Within r²SCAN+rVV10, La2SbN in P4/nmm is found to have an energy above hull of 0.0 meV/atom, a cohesive energy of 5.62 eV/atom, a states at Fermi level of 0.05 per eV per atom, an unenhanced Sommerfeld coefficient of 0.48 mJ/(mol K²), a density of 6.40 g/cm³ and a formation energy with spin-orbit coupling of -1.611 eV/atom.

Within PBEsol+DMFT, TaNbW6 in Cmmm is found to have an electronic heat capacity coefficient γ of 7.320 mJ/(mol K²).

Zr3PdPt2Zn3 in P-62m was studied in r²SCAN, where its energy above hull equals 0.0 meV/atom, its cohesive energy equals 4.93 eV/atom, its states at Fermi level equals 0.57 per eV per atom, its unenhanced Sommerfeld coefficient equals 12.15 mJ/(mol K²), its density equals 10.29 g/cm³ and its formation energy with spin-orbit coupling equals -0.825 eV/atom.

Within r²SCAN, AuSn4:Pd,Pb (1 Pd_Au per 4 Au sites, 5 Pb_Sn per 16 Sn sites) is found to have a volume change on forming from the elements of 0.33 %, a heat of formation of -0.1060 eV/atom and an energy above competing phases of 0.0340 eV/atom.